{"compound": "CrPd5Te", "space_group": "P4/mmm", "system": "S substituting for Te, 1 in 4", "method": "MGGAC", "remark": "not the ground state", "electronic density of states near the Fermi level (within about 0.4 eV) [states/eV per atom]": 0.704, "degree of spin polarisation around EF [%]": 56.18, "total magnetic moment per cell [μB]": 15.69, "maximum spin magnetic moment on a single atom [μB]": 3.692}
{"compound": "(0001)-oriented hcp hafnium metal surface", "space_group": "P63/mmc", "system": "Hf termination above Hf", "method": "r²SCAN", "γ_surf [J/m²]": 1.95}
{"compound": "monoclinic RhGeSe4", "space_group": "C2/m", "method": "r2SCAN+rVV10", "plasma frequency [eV]": 3.00, "√⟨v_F²⟩ [×10⁵ m/s]": 3.99, "figure of merit ρ0λ [×10⁻¹⁶ Ω m²]": 23.9, "lowest Drude plasma frequency [eV]": 1.87, "maximum Drude plasma frequency [eV]": 3.59, "electrical resistivity times electron mean free path (ρ·λ) for transport along the best axis [×10⁻¹⁶ Ω m²]": 16.5}
{"compound": "monoclinic KAu(NO3)4", "space_group": "P21/c", "method": "r2SCAN with spin–orbit coupling", "r2SCAN band gap with spin-orbit coupling [eV]": 2.62}
{"compound": "rutile titanium(IV) oxide", "method": "HSE06+D3", "heat of formation [eV atom⁻¹]": -3.19, "experiment": "formation enthalpy -945 kJ/mol (rutile, 298 K)"}
{"compound": "PtSe2 (platinum(IV) selenide)", "system": "nanosheet", "method": "PBEsol", "E_vac − E_CBM [eV]": 4.35}
{"compound": "orthorhombic Cs3AuSi4", "space_group": "Pmmn", "method": "r²SCAN", "volume per atom [Å^3/atom]": 35.5}
{"compound": "(100)-oriented B2 FeCo surface", "system": "Fe termination above Co", "method": "r²SCAN", "work function Φ [eV]": 3.84}
{"compound": "orthorhombic Pt3Ag", "space_group": "Cmmm", "method": "r²SCAN", "imaginary part of the interband dielectric function at 3 eV": 10, "imaginary part of the interband dielectric function at 5 eV": 4.7}
{"compound": "amorphous Sb23Ag20S50Se7", "method": "r2SCAN+rVV10", "remark": "a learned potential made the glass; its conductivities tend to be high", "Cahill–Pohl κ_min at 300 K [W m⁻¹ K⁻¹]": 0.38, "high-temperature minimum thermal conductivity (Cahill model) [W m⁻¹ K⁻¹]": 0.39, "longitudinal speed of sound [km/s]": 2.93, "S-wave velocity [km/s]": 1.46}
{"compound": "tetragonal SrCrRuP2", "space_group": "I-4m2", "method": "HSE06", "calculated E_gap [eV]": 0.00}
{"compound": "monoclinic LiCaPuF8", "space_group": "C2", "method": "r2SCAN+U", "magnetic moment on the plutonium atom [μB]": 2.71}
{"compound": "Sb3O4Br", "space_group": "P4/mmm", "method": "evGW0@r2SCAN", "calculated E_gap [eV]": 1.40}
{"compound": "CoSbP", "space_group": "Pbca", "method": "r2SCAN shifted to the HSE06 gap", "calculated absorption onset relative to the band gap [eV]": 0.39, "lowest photon energy with direct absorption coefficient α_dir ≥ 10 μm⁻¹ [eV]": 1.46, "589 nm absorption coefficient due to k-conserving transitions [per μm]": 40, "limiting efficiency of a 0.5-micrometre-thick solar cell based on the direct absorption spectrum [%]": 19.7}
{"compound": "orthorhombic NaClO4", "space_group": "Cmcm", "method": "r²SCAN", "C44 [GPa]": 15.8, "C55 [GPa]": 3.4, "C66 [GPa]": 16.0}
{"compound": "tetragonal CeVO4 (cerium(III) vanadate)", "space_group": "I41/amd", "system": "T = 600 K", "method": "r2SCAN+U", "cubic anharmonic force as a percentage of the harmonic force at classical thermal displacements": 20, "% of heat-carrying phonon scattering from 4ph processes": 13, "coherences' conductivity κC as a percentage of total lattice thermal conductivity": 10}